At the DFT-r2SCAN level, CaLa$_2$PtO$_6$ (#14) shows a S$_{vib}$ at 50 K of 18 J/(mol K), a S$_{vib}$ at 100 K of 63 J/(mol K), a S$_{vib}$ at 200 K of 154 J/(mol K), a S$_{vib}$ at 298 K of 228 J/(mol K), a S$_{vib}$ at 600 K of 383 J/(mol K) and a S$_{vib}$ at 1000 K of 505 J/(mol K).

At the DFT-r2SCAN level, PbAg$_2$Se$_2$ (#164) shows a lowest ω$_{opt}$(Γ) (< 0 if imaginary) of 43.45 cm-1, an average linear thermal expansion coefficient at 300 K of 22.54 ppm/K, a basal-plane linear expansion coefficient α$_⊥$ at 300 K of 29.87 ppm/K, a linear expansion coefficient α$_{∥c}$ at 300 K of 7.874 ppm/K, an overall Grueneisen parameter (T = 300 K) of 2.341 and a heat capacity at constant pressure (300 K) of 128.55 J/(mol K).

According to DFT-PBEsol, HfNi$_2$Ga (#225) has a lowest ω$_{opt}$(Γ) (< 0 if imaginary) of 118.8 cm-1, an average linear thermal expansion coefficient at 300 K of 11.89 ppm/K, an overall Grueneisen parameter (T = 300 K) of 2.136, a heat capacity at constant pressure (300 K) of 99.48 J/(mol K) and an entropy at 298.15 K of 146.76 J/(mol K).

According to PBEsol+DMFT, Cr3Si (Fm-3m) (on the lattice of Co3Si) has an electronic specific heat coefficient C$_{el}$/T of 12.672 mJ/(mol K²).

At the r2SCAN+U level, CoAlO$_3$ (#148) shows a S$_{vib}$ at 50 K of 0.5 J/(mol K), a S$_{vib}$ at 100 K of 5.5 J/(mol K), a S$_{vib}$ at 200 K of 27.5 J/(mol K), a S$_{vib}$ at 298 K of 54.0 J/(mol K), a S$_{vib}$ at 600 K of 122.0 J/(mol K) and a S$_{vib}$ at 1000 K of 181.0 J/(mol K).

At the DFT-PBEsol level, ScAlN2 (P4/nmm) shows a lowest ω$_{opt}$(Γ) (< 0 if imaginary) of 163.9 cm-1, an average linear thermal expansion coefficient at 300 K of 9.500 ppm/K, a basal-plane linear expansion coefficient α$_⊥$ at 300 K of 12.51 ppm/K, a linear expansion coefficient α$_{∥c}$ at 300 K of 3.486 ppm/K, an overall Grueneisen parameter (T = 300 K) of 2.098 and a heat capacity at constant pressure (300 K) of 73.44 J/(mol K).

According to DFT-r2SCAN, Ag2Au3Ge (Cmmm) has an E$_{hull}$ of 107 meV per atom, a cohesive energy of the solid of 3.27 eV atom⁻¹, a density of states at the Fermi level of 0.30 per eV per atom, a γ$_{band}$ of 4.32 mJ/(mol K²), a density of 13.77 g/cm^3 and a spin-orbit-corrected formation energy per atom of 0.054 eV atom⁻¹.

According to DFT-r2SCAN, Sr$_2$Pd$_3$Zn$_6$ (#189) has an E$_{hull}$ of 79 meV per atom, a cohesive energy of the solid of 2.67 eV atom⁻¹, a density of states at the Fermi level of 0.39 per eV per atom, a γ$_{band}$ of 10.0 mJ/(mol K²) and a density of 6.83 g/cm^3.

According to DFT-r2SCAN, LaAu$_3$Al$_2$ (#63) has an E$_{hull}$ of 16 meV per atom, a cohesive energy of the solid of 4.32 eV atom⁻¹, a density of states at the Fermi level of 0.43 per eV per atom, a γ$_{band}$ of 6.06 mJ/(mol K²), a density of 10.6 g/cm^3 and a spin-orbit-corrected formation energy per atom of -0.786 eV atom⁻¹.

According to PBEsol+DMFT, CuS (#14) (same cell size and shape as AuS) has an electronic specific heat coefficient C$_{el}$/T of 2.828 mJ/(mol K²).

According to DFT-r2SCAN, La$_4$Ni$_2$Ga$_5$ (#10) has an E$_{hull}$ of 163 meV per atom, a cohesive energy of the solid of 4.09 eV atom⁻¹, a density of states at the Fermi level of 0.85 per eV per atom, a γ$_{band}$ of 22.0 mJ/(mol K²) and a density of 6.57 g/cm^3.

At the DFT-r2SCAN level, In$_3$AlAs$_2$P$_2$ (#42) shows a lowest ω$_{opt}$(Γ) (< 0 if imaginary) of 68.59 cm-1, an average linear thermal expansion coefficient at 300 K of 4.698 ppm/K, an overall Grueneisen parameter (T = 300 K) of 0.648, a heat capacity at constant pressure (300 K) of 182.24 J/(mol K) and an entropy at 298.15 K of 256.40 J/(mol K).

At the r2SCAN, harmonic, at constant volume level, ZrTi3N4 (Cmmm) shows a lattice specific heat at 298 K in the harmonic approximation (r2SCAN) of 151.2 J/(mol K).

At the DFT-r2SCAN level, CePm2ErN4 (P2/m, No. 10) shows an E$_{hull}$ of 23 meV per atom, a density of states at the Fermi level of 0.40 per eV per atom, a γ$_{band}$ of 7.60 mJ/(mol K²) and a density of 8.64 g/cm^3.

At the DFT-r2SCAN level, MgTi$_3$Zn$_6$ (#11) shows an E$_{hull}$ of 86 meV per atom, a cohesive energy of the solid of 2.63 eV atom⁻¹, a density of states at the Fermi level of 0.35 per eV per atom, a γ$_{band}$ of 8.3 mJ/(mol K²) and a density of 6.05 g/cm^3.

According to PBEsol+DMFT, Sc6Ru4FeCo (P4/mmm) has an electronic specific heat coefficient C$_{el}$/T of 55.78 mJ/(mol K²).

At the DFT-r2SCAN level, MnPdCuAu (#119) shows an E$_{hull}$ of 0.0 meV per atom, a cohesive energy of the solid of 3.98 eV atom⁻¹, a density of states at the Fermi level of 0.24 per eV per atom, a γ$_{band}$ of 2.28 mJ/(mol K²), a density of 11.99 g/cm^3 and a spin-orbit-corrected formation energy per atom of -0.330 eV atom⁻¹.

According to a learned potential, harmonic, on a structure that the potential relaxed and DFT didn't, BaCa$_2$P$_2$ (#164) has an upper-to-lower edge frequency ratio of the lowest phonon band gap (machine-learning potential, 1 if no gap) of 1, a ZPE (MLIP) of 32.1 meV per atom and a vibrational contribution to the entropy at T = 298 K (ML potential) of 166.0 J/(mol K).

According to DFT-r2SCAN, YNiCuSi$_2$ (#119) has an E$_{hull}$ of 6 meV per atom, a cohesive energy of the solid of 5.15 eV atom⁻¹, a density of states at the Fermi level of 0.36 per eV per atom, a γ$_{band}$ of 4.25 mJ/(mol K²) and a density of 5.86 g/cm^3.

According to r2SCAN+U, VF$_2$ (#136) has a molar heat capacity at constant volume at 50 K of 9.3 J/(mol K), a molar heat capacity at constant volume at 100 K of 27.6 J/(mol K), a molar heat capacity at constant volume at 200 K of 51.9 J/(mol K), a molar heat capacity at constant volume at 298 K of 62.4 J/(mol K), a molar heat capacity at constant volume at 600 K of 71.4 J/(mol K) and a molar heat capacity at constant volume at 1000 K of 73.5 J/(mol K).

At the DFT-r2SCAN level, Ca$_2$Cu$_3$Ga$_4$Al (#115) shows an E$_{hull}$ of 62 meV per atom, a cohesive energy of the solid of 3.46 eV atom⁻¹, a density of states at the Fermi level of 0.37 per eV per atom, a γ$_{band}$ of 8.8 mJ/(mol K²) and a density of 5.37 g/cm^3.

According to DFT-r2SCAN, Ni$_2$TiGe (#225) has an E$_{hull}$ of 91 meV per atom, a cohesive energy of the solid of 4.97 eV atom⁻¹, a density of states at the Fermi level of 0.53 per eV per atom, a γ$_{band}$ of 5.00 mJ/(mol K²) and a density of 7.98 g/cm^3.

According to PBEsol+DMFT, HfCo$_2$Cu (#123) (same cell size and shape as HfRh$_2$Cu) has an electronic specific heat coefficient C$_{el}$/T of 40.16 mJ/(mol K²).

At the DFT-r2SCAN level, LaAuIn$_2$ (#63) shows an E$_{hull}$ of 19 meV per atom, a cohesive energy of the solid of 3.74 eV atom⁻¹, a density of states at the Fermi level of 0.43 per eV per atom, a γ$_{band}$ of 4.04 mJ/(mol K²), a density of 9.51 g/cm^3 and a spin-orbit-corrected formation energy per atom of -0.717 eV atom⁻¹.